First-principles data

At the r2SCAN level, Si substituting for As in Cs2Sr2PAs (P4mm) (12.5% Si) (remark: doubtful: differences from other cells or methods may come from unequal k-meshes, smearings or other settings) shows a maximum atom-resolved spin moment of 0.476 Bohr magnetons.
According to r2SCAN, Mg2RhIrO8 (Cmmm) has a L* value of 71, an a* of 1, a b* of 18 and a C* of 18.
At the r2SCAN level, CrSbSe₂ (R3̄m) shows a L* value of 74, an a* of 0.00, a b* of 5 and a C* of 5.
According to r2SCAN + SOC, electrons in ZnGa4As4S (R3m) has a thermoelectric power at 900 K and a carrier density of 1e+18 cm⁻³ of -389 uV/K, a thermoelectric power at 900 K and a carrier density of 1e+19 cm⁻³ of -232 uV/K and a thermoelectric power at 900 K and a carrier density of 1e+20 cm⁻³ of -159 uV/K.
At the r2SCAN+rVV10 level, a triclinic Ca₂V₂O₇(100)/rhombohedral Al₂O₃(011̄2) junction shows a work of separation (WoS) of 1.68 J/m^2, a shortest distance across the interface of 1.81 angstrom and an interface dipole of -0.235 eV.
At the LDA level, CaCu4Bi2 (R-3m) shows a mean density of states in a window of roughly ±0.2 eV centred on EF of 0.327 states/eV per atom.
At the r2SCAN level, YPd2Si2 (I4/mmm) shows a 1D u_rms(Y) at 298 K of 0.077 angstrom, a 1D u_rms(Pd) at 298 K of 0.079 angstrom and a 1D u_rms(Si) at 298 K of 0.076 angstrom.
According to HSE06, N on Se's site next to a vacancy of W in 2H-WSe2 (P63/mmc) has a binding energy Eb (N_Se′ + V_W× -> (N_Se–V_W)′, positive = bound) of -0.06 eV, a binding energy Eb (N_Se′ + V_W′ -> (N_Se–V_W)′′, positive = bound) of -0.43 eV and a binding energy Eb (N_Se′ + V_W′′ -> (N_Se–V_W)′′′, positive = bound) of -0.74 eV.
According to r2SCAN, Ti7B3 (P63/mcm) has a largest atom-resolved magnetic moment of 0.69 Bohr magnetons, a saturation magnetisation μ_0M_s of 0.00 T, an unsigned degree of spin polarisation at EF of 0.00 % and a ferromagnetic stabilization energy relative to the lowest competing magnetic order of -33 meV per magnetic atom.
According to r2SCAN, Cs2GaAlTi2O8 (P21) has an E_f of -2.85 eV/atom.
According to r2SCAN, Nb₃C₂S (P6₃/mmc) has an EFG tensor eigenvalue Vzz for C of 0.00 ×10²¹ V/m², an EFG tensor eigenvalue Vzz for S of 4.09 ×10²¹ V/m², a S quadrupolar asymmetry parameter ηQ of 0.00, a S NQCC (absolute value) of 6.86 MHz and a highest zero-field quadrupole resonance frequency of the S nuclei of 3.43 MHz.
According to HSE06 + SOC, electrons in LiZnPO4 (Pna21) has a thermoelectric power at 300 K and a carrier density of 1e+18 cm⁻³ of -412 uV/K, a thermoelectric power at 300 K and a carrier density of 1e+19 cm⁻³ of -220 uV/K and a thermoelectric power at 300 K and a carrier density of 1e+20 cm⁻³ of -72 uV/K.
According to HSE06 + SOC, SrGaSn (P6₃/mmc) has an intrinsic σ/τ at 300 K of 80 ×10¹⁸ per Ω m s, an intrinsic σ/τ at 600 K of 81 ×10¹⁸ per Ω m s and an intrinsic σ/τ at 900 K of 81 ×10¹⁸ per Ω m s.
According to HSE03, WTi₄ (C2/m) has an atomic volume of 16.8 A^3/atom.
At the r2SCAN level, Ca₄RhSn₈ (Pmm2) shows an E_f of -0.49 eV/atom.
At the r2SCAN+rVV10 level, the MgPtTe(331) surface (F4̄3m) shows a surface energy of 0.89 J/m^2.